Calculated properties

Calculations on Na3ScCl6 (P21/c) with DFT (PBE) yield a unit-cell volume (Z = 2) of 492.4 Å³ and a volume per atom of 24.62 Å³.

Calculations on Sr$_{2}$Ag$_{2}$PSb (Amm2, no. 38) with rev-vdW-DF2 yield a volume of the conventional unit cell of 316.4 Å³, a number of formula units Z of 2 and a volume per atom of 26.36 Å³.

Calculations on SrCuO$_{2}$ (Cmmm, no. 65) with DFT (PBEsol) yield a cell volume V of 222.8 Å³ and a number of atoms in the cell of 16.

With optB86b-vdW, we obtain for LiZr3Te6 (P-3m1) a unit cell volume (10 atoms) of 277.5 Å³.

With DFT (PBE), we obtain for Mg$_{5}$Ni$_{9}$P$_{7}$ (P$\bar{6}$, no. 174) a unit cell volume (Z = 1) of 273.2 Å³ and a volume per atom of 13.01 Å³.

Calculations on VW$_{2}$C$_{2}$ (Immm, no. 71) with HSE12s+SOC yield a unit cell volume (10 atoms) of 109.1 Å³.

Calculations on CuAlSn (F$\bar{4}$3m, no. 216) with DFT (PBEsol) yield a volume of the conventional unit cell of 220.7 Å³, a number of formula units Z of 4 and a volume per atom of 18.39 Å³.

With DFT-LDA, we obtain for SrAlSn (P3m1, no. 156) a unit cell volume of 245.0 Å³ and a number of formula units Z of 3.

With rigid-ion Morse (force field), we obtain for Zr$_{2}$GeSiO$_{8}$ (Imm2, no. 44) a unit-cell volume of 263.0 Å³ and a number of formula units Z of 2.

Calculations on Lu3Au3Bi4 (I-43d) with r2SCAN+rVV10 yield a conventional cell volume (Z = 4) of 986.0 Å³.

With MACE-MPA-0+D3(BJ) (machine-learned potential), we obtain for Al$_{2}$SiO$_{5}$ (Pnnm, no. 58) a unit cell volume of 347.8 Å³ and a number of atoms in the cell of 32.

With hybrid DFT (HSE06), we obtain for AgSb$_{3}$ (P4/mmm, no. 123) (remark: doubtful: it relaxed to a cell whose proportions differ from the given one's by over 8%) a volume of the unit cell (4 atoms) of 99.53 Å³.

With EAM (force field), we obtain for CoAu (R-3m) a unit cell volume (hexagonal axes, 6 atoms) of 84.92 Å³ and a volume per atom of 14.15 Å³.

With DFT (PBEsol), we obtain for Ca2Ru3Rh3B4 (P6/mmm) a cell volume V of 154.1 Å³ and a number of atoms in the cell of 12.

Calculations on DyMn2P2 (C2/c) with DFT (PBE) yield a unit cell volume (20 atoms) of 319.6 Å³.

Calculations on ScCo3BeB (P6/mmm) with DFT (PBE) yield a unit cell volume (Z = 2) of 130.7 Å³.